compound & space group & method & states at the Fermi level [per eV per atom] \\
\hline
Zr$_2$Co$_3$ & Fdd2, No. 43 & r2SCAN & 0.87 \\
Y3Ni2Al6 & Im-3m & r2SCAN & 0.28 \\
Ti$_2$Ir$_5$AlB$_2$ & P4/mbm, No. 127 & r2SCAN & 0.41 \\
Hf$_3$PN$_6$ & Cmc2$_1$, No. 36 & r2SCAN & 0.086 \\